Calculated properties

crystal & space group & theory & result \\
\hline
IrAsS & Pmn21 & r2SCAN+rVV10 & unit cell volume 100.6 Å³; number of formula units Z 2; volume per atom 16.77 Å³ \\
D022 vanadium trialuminide & I4/mmm & revPBE & unit cell volume (8 atoms) 119.9 Å³ \\
Nb3Te2 & I4/mmm & r2SCAN+rVV10 & cell volume V 225.5 Å³; number of atoms in the cell 10 \\
AuHf2Pt & P21/m & PET-OMAD-S (machine-learned potential) & cell volume V (Z = 2) 150.6 Å³ \\
body-centered tetragonal indium & - & DFT-PBE & unit-cell volume 55.33 Å³; number of atoms in the cell 2 \\
La6Ge2Se3S & C2 & DFT-r2SCAN & unit cell volume 695.9 Å³; number of formula units Z 2 \\
sodium lanthanum tungstate & I-4 & PET-MAD-S 1.6 (machine-learned potential) & conventional cell volume (Z = 2) 332.0 Å³ \\
fluorite-type lutetium dihydride & Fm-3m & RPBE & volume of the unit cell 130.0 Å³; number of formula units Z 4 \\
La5Ni2As & P21/c & DFT-r2SCAN & unit cell volume (32 atoms) 872.0 Å³; volume per atom 27.25 Å³ \\
titanium orthosilicate & Pmma & DFT-PBE & unit cell volume (12 atoms) 249.4 Å³ \\
GaIrO6Y & P-31c & DFT-r2SCAN & volume of the unit cell (18 atoms) 218.5 Å³ \\
GeIn2SnTe4 & P2/m & DFT-HSE06 & unit cell volume 236.9 Å³; number of formula units Z 1 \\